First-principles data

At the r²SCAN level, BaSO$_3$ in R3m shows a volume of the conventional unit cell (hexagonal axes, Z = 3) of 252.8 Å³ and a volume per atom of 16.85 Å³. At the r²SCAN level, La$_6$Sb$_4$O$_{12}$Te$_3$ in Fd$\bar{3}$m shows a volume of the conventional unit cell (200 atoms) of 3888 Å³. According to r²SCAN, GaZn$_2$Zr$_2$ in Cmmm has a volume of the conventional unit cell of 175.6 Å³ and a number of atoms in the cell of 10. At the r²SCAN level, NiZn6 in Cmcm shows a volume of the conventional unit cell (28 atoms) of 387.8 Å³ and a volume per atom of 13.85 Å³. At the r2SCAN+rVV10 level, CdIn4P4Se in R3m shows a volume of the conventional unit cell (hexagonal axes, Z = 3) of 780.3 Å³. At the r²SCAN level, SnTi$_2$B in R$\bar{3}$m shows a volume of the conventional unit cell (hexagonal axes, Z = 6) of 364.1 Å³. According to PET-OMat-S (machine-learned potential), ThRhGa in P-62m has a volume of the conventional unit cell of 186.9 Å³ and a number of formula units Z of 3. At the r²SCAN level, Ge$_3$Sb$_4$ in P6$_3$/m shows a volume of the conventional unit cell (Z = 2) of 474.7 Å³. At the r2SCAN+rVV10 level, Cs3K2AgBi2 in R-3m shows a volume of the conventional unit cell (hexagonal axes) of 1014 Å³ and a number of atoms in the cell of 24. According to r²SCAN, Ga$_3$Y in P6$_3$/mmc has a volume of the conventional unit cell (8 atoms) of 153.4 Å³. According to r2SCANh, KCsH$_2$Cl$_4$ in I422 has a volume of the conventional unit cell (16 atoms) of 436.9 Å³. According to rev-vdW-DF2, SrIr2Ge2 in I4/mmm has a volume of the conventional unit cell of 193.0 Å³ and a number of atoms in the cell of 10. At the GGA-PBEsol level, Ga$_7$N$_3$As$_4$ in R3 shows a volume of the conventional unit cell (hexagonal axes) of 710.6 Å³ and a number of formula units Z of 3. According to r2SCAN+rVV10, C$_{13}$H$_{16}$AgClN$_2$ in P$\bar{1}$ has a volume of the conventional unit cell (66 atoms) of 644.8 Å³. At the GGA-PBEsol level, Ta$_2$MgSe$_6$ in Imm2 shows a volume of the conventional unit cell of 437.3 Å³, a number of atoms in the cell of 18 and a volume per atom of 24.30 Å³. At the GGA-PBEsol level, Cu$_2$Ca in Imma shows a volume of the conventional unit cell of 212.7 Å³ and a number of atoms in the cell of 12.